triclinic InGa$_{7}$As$_{2}$Sb$_{6}$ (space group P1, triclinic), neutral gallium vacancy (VGa) (site 6 of 7), 32-atom supercell / r²SCAN / mean outward shift of the defect site's first shell of neighbours: -0.226 Å / largest shift of a host atom: 0.384 Å
Sr5Pb3F (space group Fmmm), neutral Sr vacancy (4-fold site), 36-atom cell / r²SCAN / mean outward shift of the defect site's first shell of neighbours: -0.016 Å / largest shift of a host atom: 0.206 Å
CrPd5P (space group P4/mmm), neutral P-on-Cr antisite, 28-atom cell / r²SCAN / mean outward shift of the defect site's first shell of neighbours: -0.030 Å / largest shift of a host atom: 0.159 Å
triclinic sodium orthotitanate (space group P$\bar{1}$, triclinic), neutral sodium vacancy (VNa) (site 3 of 4), 36-atom supercell / r²SCAN / mean outward shift of the defect site's first shell of neighbours: 0.191 Å / largest shift of a host atom: 0.355 Å
ZrTi3Zn8 (space group P3m1), neutral Ti vacancy (next to 4 Ti and 12 Zn), 36-atom cell / r²SCAN / mean outward shift of the defect site's first shell of neighbours: 0.003 Å / largest shift of a host atom: 0.061 Å
hexagonal Ca$_{3}$RhGa$_{3}$Ge$_{2}$ (space group P$\bar{6}$2m, hexagonal), neutral germanium-on-gallium antisite (GeGa), 27-atom supercell / r²SCAN / mean outward shift of the defect site's first shell of neighbours: 0.003 Å / largest shift of a host atom: 0.060 Å
rhombohedral CePtAl$_{4}$Ge$_{2}$ (space group R$\bar{3}$m, rhombohedral), neutral aluminum vacancy (VAl) (4-fold site), 32-atom supercell / GGA-PBEsol / mean outward shift of the defect site's first shell of neighbours: -0.042 Å / largest shift of a host atom: 0.163 Å
monoclinic K$_{2}$BaThS$_{4}$ (space group P2/m, monoclinic), neutral barium vacancy (VBa), 32-atom supercell / r²SCAN / mean outward shift of the defect site's first shell of neighbours: 0.046 Å / largest shift of a host atom: 0.180 Å
rhombohedral SrNiCu$_{2}$ (space group R3m, rhombohedral), neutral nickel vacancy (VNi), 32-atom supercell / r²SCAN / mean outward shift of the defect site's first shell of neighbours: 0.020 Å / largest shift of a host atom: 0.189 Å
tetragonal Rh$_{2}$NiGa$_{3}$ (space group P4/mmm, tetragonal), neutral nickel vacancy (VNi), 24-atom supercell / r²SCAN / mean outward shift of the defect site's first shell of neighbours: -0.059 Å / largest shift of a host atom: 0.066 Å
Ba5Sr4Ca4 (space group P-1), neutral Ca vacancy (site 1 of 2), 26-atom cell / r²SCAN / mean outward shift of the defect site's first shell of neighbours: -0.246 Å / largest shift of a host atom: 0.825 Å
tetragonal Ca$_{2}$Au$_{4}$AgAl$_{3}$ (space group P$\bar{4}$m2, tetragonal), neutral gold vacancy (VAu) (site 1 of 3), 30-atom supercell / r²SCAN / mean outward shift of the defect site's first shell of neighbours: -0.260 Å / largest shift of a host atom: 0.282 Å